First-principles data

Np2Li2NaO7 in I4/mmm by r²SCAN => energy above hull 97 meV/atom, cohesive energy 5.50 eV/atom, states at Fermi level 0.22 per eV per atom, unenhanced Sommerfeld coefficient 6.2 mJ/(mol K²), density 6.51 g/cm³, formation energy with spin-orbit coupling -2.808 eV/atom
VTi4SiSb2 in I4/mcm by r²SCAN => energy above hull 0.0 meV/atom, cohesive energy 4.80 eV/atom, states at Fermi level 0.80 per eV per atom, unenhanced Sommerfeld coefficient 15.12 mJ/(mol K²), density 6.31 g/cm³, formation energy with spin-orbit coupling -0.652 eV/atom